DFT results

When RhPtBe2 [Fm-3m] is calculated with DFT (r2SCAN), the magnetic moment is 0.00 μB/formula unit. When RuCo6Ni [P4/mmm] is calculated with PBEsol+SOC (remark: another spin order may be lower), the total magnetic moment per formula unit is 10.14 μB. When TaMoCo3Al3 [Pmm2] is calculated with AM05 (remark: another spin order may be lower), the total magnetic moment is 1.24 μB/formula unit. When V2MnSn5Si [C2] is calculated with DFT (r2SCAN) (remark: doubtful; another spin order may be lower), the magnetic moment is 1.11 μB/formula unit. When TlBiO2 [P4mm] is calculated with rev-vdW-DF2, the total magnetization is 0.00 μB per formula unit. We ran r2SCAN+U on MnFeF5 [C2/c] and found that its total spin moment is 0.00 μB per formula unit. We ran r2SCAN+rVV10 on AcBiBr6 [P-6] and found that its net moment m per formula unit is 0.00 μB. We ran DFT (PBE) on KB3O5 [Cc] and found that its total magnetization is 0.00 μB per formula unit.